Calculated properties

[DFT-r2SCAN] Y7Ni2Se2 (Imm2): number of interstitial electrons per formula unit = 0.20
[r2SCAN+rVV10] La8As3NS3 (R-3m): number of interstitial electrons per formula unit = 0.13
[DFT-r2SCAN] Ba5In2Bi intermetallic (I4/mcm): number of interstitial electrons per formula unit = 0.08
[DFT-r2SCAN] SrCa2Mg9 (R-3m): number of interstitial electrons per formula unit = 0.20
[DFT-r2SCAN] Y4IrAg intermetallic (F-43m): number of interstitial electrons per formula unit = 0.20
[DFT-r2SCAN] Ba7Sr2 (P-31m): number of interstitial electrons per formula unit = 0.12
[DFT-r2SCAN] barium gallium germanide Ba6GaGe2 (Immm): number of interstitial electrons per formula unit = 0.34
[r2SCAN+rVV10] Y2S (P-3m1): number of interstitial electrons per formula unit = 0.06
[DFT-r2SCAN] potassium indium oxide K6InO4 (P6_3mc): number of interstitial electrons per formula unit = 0.23
[DFT-r2SCAN] Ca8PdN4 (F-43m): number of interstitial electrons per formula unit = 0.77
[DFT-r2SCAN] Ba5Ga2Bi intermetallic (I4/mcm): number of interstitial electrons per formula unit = 0.10
[DFT-r2SCAN] Sc8ZnGa2 intermetallic (C2/m): number of interstitial electrons per formula unit = 0.28
[DFT-r2SCAN] Sr12Zn6In intermetallic (Im-3): number of interstitial electrons per formula unit = 0.98
[r2SCAN+rVV10] strontium bismuth arsenide Sr5Bi2As (Pnma): number of interstitial electrons per formula unit = 0.30
[r2SCAN+rVV10] barium tungsten nitride Ba5WN5 (C2/m): number of interstitial electrons per formula unit = 0.32
[DFT-r2SCAN] SrY7 intermetallic (Fm-3m): number of interstitial electrons per formula unit = 0.37